With r2SCAN+U, we obtain for Ti2(SO4)3 (P-1, no. 2) a Curie transition temperature of 4.0 K, a mean-field critical temperature of 5.6 K, a Curie–Weiss θ of 5.6 K, a bandwidth of the spin-wave dispersion of 4.8 meV, a quadratic spin-wave dispersion coefficient of 11 meV Å² and an exchange stiffness constant of 0.04 pJ/m.